Calculations on LiPaSnSe4 (Imma) with r²SCAN+rVV10 yield a mean Li Bader volume of 4.4 Å^3, a mean Pa Bader volume of 20.3 Å^3, a mean Sn Bader volume of 22.8 Å^3 and a mean Se Bader volume of 38.4 Å^3.